Na2TiO3 (space group C2/c, no. 15) by HSE06 => calculated least direct gap 5.52 eV
LiAgNb2O6 (space group R3) by HSE06 => calculated least direct gap 3.67 eV
LaLuSc2O6 (space group Pmc21, no. 26) by HSE06 => calculated least direct gap 6.12 eV
KSb(BF4)F3 (space group P3) by GGA-PBE => calculated least direct gap 5.78 eV